First-principles data

[r²SCAN] Ca2Pd6InB (C2/m): D(EF) = 0.34 per eV per atom
[r²SCAN] In3Ag10 (P63/m): maximum ρλ over the transport axes = 15.6 ×10⁻¹⁶ Ω m²
[r²SCAN] Zn4S2SeTe (I-4): median optical transition energy = 5.899 eV
[r2SCAN+rVV10 with HSE06 band edges] Al2Sr3As4 (C2/c), O_As, 8f site at (0.16, 0.08, 0.57) (remark: further charges may be stable): trap level Et − Ev (+/−) = 1.33 eV, trap depth Ec − Et (+/−) = 0.44 eV